First-principles data

According to r²SCAN, TaW3Mo4 in Pmmm (-0.75% biaxial strain in the (100) plane) has a longest W bond length in the first coordination shell of 2.747 Å and a strain along the (100) plane normal of 0.472 %.